Simulation summary

| Formula | Symmetry | Method | Result |
|---|---|---|---|
| BiSbS3 | C2, monoclinic | PBE | cell volume V (20 atoms) 577.1 Å³; volume per atom 28.85 Å³ |
| IrAl3 | Cmcm | PET-MAD-S 1.6 (machine-learned potential) | unit cell volume 244.8 Å³; number of atoms in the cell 16 |
| S | Cmmm | BLYP | unit cell volume 37.70 Å³; number of atoms in the cell 2 |
| CaGa2GeN4 | I-42m | r2SCAN | volume of the conventional unit cell 199.8 Å³; number of formula units Z 2; volume per atom 12.49 Å³ |
| NbPd8Al2 | C2/m | r2SCAN | conventional cell volume 326.5 Å³; number of atoms in the cell 22 |
| Sc6AuZn5 | Cmmm, orthorhombic | r2SCAN | conventional cell volume (24 atoms) 446.4 Å³; volume per atom 18.60 Å³ |
| Sm3Pd3Ga8 | Immm, orthorhombic | r2SCAN | unit cell volume 517.7 Å³; number of atoms in the cell 28 |
| Y2W2O7 | R3m, rhombohedral | r2SCAN | volume of the conventional unit cell (hexagonal axes) 807.2 Å³; number of atoms in the cell 66 |